Calculated properties

compound & space group & method & powder d [pm/V] & largest d with pump and harmonic polarised alike [pm/V] & Miller ratio [pm/V] \\
\hline
Hf2TiNi4Sb4 & I-42m & r2SCAN meta-GGA & 94.5 & 129 & 0.018 \\
ordered Mg0.5Hg0.5S & R3m & r2SCAN meta-GGA & 21.9 & 29.6 & 0.195 \\